Be1 Na2 S4 Si1 (space group I4̄) by r2SCAN shifted to the HSE06 gap → direct optical absorption onset E_onset at 1 μm⁻¹ 5.22 eV, calculated onset–gap separation (E_onset − E_gap) 0.36 eV, direct optical absorption onset E_onset at 10 μm⁻¹ 5.45 eV, direct optical absorption coefficient α at λ = 589 nm 0.00 per μm, maximum theoretical PV efficiency for a 0.5-micrometer-thick absorber (direct absorption only) 0.0 %
Mo2 N7 Sr5 (space group P1̄), V_Mo center, site 2i at 0.38 0.79 0.41 by r2SCAN with HSE06 band edges → unpaired-electron count n_unp at a net charge of 0 0.00, unpaired-electron count n_unp at a net charge of -1 1, unpaired-electron count n_unp at a net charge of -2 0.00, unpaired-electron count n_unp at a net charge of -3 1